At the r²SCAN level, Heusler Ni2LiGe shows a Drude plasma energy of 6.5 eV, an rms Fermi velocity of 0.55 ×10⁶ m/s, an ω_log of 14 meV, a coupling-weighted RMS phonon energy of 19 meV, a product λ⟨ω²⟩ of electron-phonon coupling strength and mean-square phonon energy of 130 meV² and a λ-weighted median phonon energy of 16 meV.
According to r²SCAN, CuPd3Y4 [Pmm2] has a Drude plasma energy of 4.1 eV, an rms Fermi velocity of 0.47 ×10⁶ m/s, a D(EF) including both spins of 0.66 per eV per atom, a λ of 0.31, a transport electron-phonon coupling constant of 0.32 and a phonon energy at 50% of the integrated transport EPC strength λtr of 13 meV.
At the r²SCAN level, Ca2Pt2Cd [Immm] shows a Drude plasma energy of 5.1 eV, an rms Fermi velocity of 0.74 ×10⁶ m/s, a D(EF) including both spins of 0.40 per eV per atom, a λ of 0.25, a transport electron-phonon coupling constant of 0.24 and a phonon energy at 50% of the integrated transport EPC strength λtr of 9.9 meV.
At the r²SCAN level, La2RhIn8 [P4/mmm] shows a Drude plasma energy of 4.5 eV, an rms Fermi velocity of 0.73 ×10⁶ m/s, a D(EF) including both spins of 0.37 per eV per atom, a λ of 0.36, a transport electron-phonon coupling constant of 0.37 and a phonon energy at 50% of the integrated transport EPC strength λtr of 9.9 meV.
According to r²SCAN, YPt5Sb [P4/mmm] has a plasma energy ħω_p along a of 2.5 eV and an ωp (E ∥ c) of 3.3 eV.
According to PBEsol, Ni4Ge3Si [P21/m] has a Drude plasma energy of 5.0 eV, an rms Fermi velocity of 0.67 ×10⁶ m/s, a D(EF) including both spins of 0.27 per eV per atom, a λ of 0.21, a transport electron-phonon coupling constant of 0.25 and a phonon energy at 50% of the integrated transport EPC strength λtr of 18 meV.
At the r²SCAN level, RhLaAs [I41md] shows a plasma energy ħω_p along a of 3.3 eV and an ωp (E ∥ c) of 2.5 eV.
At the r²SCAN level, TiZrN2 [P4/mmm] shows a Drude plasma energy of 7.7 eV, an rms Fermi velocity of 0.78 ×10⁶ m/s, a D(EF) including both spins of 0.41 per eV per atom, a λ of 1.05, a transport electron-phonon coupling constant of 1.44 and a phonon energy at 50% of the integrated transport EPC strength λtr of 19 meV.
At the r²SCAN level, AlB2-type Ga2Ba shows a Drude plasma energy of 2.9 eV, an rms Fermi velocity of 0.39 ×10⁶ m/s, an ω_log of 10 meV, a coupling-weighted RMS phonon energy of 13 meV, a product λ⟨ω²⟩ of electron-phonon coupling strength and mean-square phonon energy of 89 meV² and a λ-weighted median phonon energy of 9.4 meV.
At the r²SCAN level, D03 Mg3Pr shows a Drude plasma energy of 4.3 eV, an rms Fermi velocity of 0.64 ×10⁶ m/s, an ω_log of 13 meV, a coupling-weighted RMS phonon energy of 17 meV, a product λ⟨ω²⟩ of electron-phonon coupling strength and mean-square phonon energy of 91 meV² and a λ-weighted median phonon energy of 9.2 meV.
According to PBEsol + SOC, Pt2Nb [Immm] has a Drude plasma energy of 5.9 eV, an rms Fermi velocity of 0.63 ×10⁶ m/s, a D(EF) including both spins of 0.53 per eV per atom, a λ of 0.40, a transport electron-phonon coupling constant of 0.43 and a phonon energy at 50% of the integrated transport EPC strength λtr of 17 meV.
According to r²SCAN, Ag4Mg2YLa [R-3m] has a Drude plasma energy of 4.6 eV, an rms Fermi velocity of 0.48 ×10⁶ m/s, a D(EF) including both spins of 0.78 per eV per atom, a λ of 0.73, a transport electron-phonon coupling constant of 0.70 and a phonon energy at 50% of the integrated transport EPC strength λtr of 6.4 meV.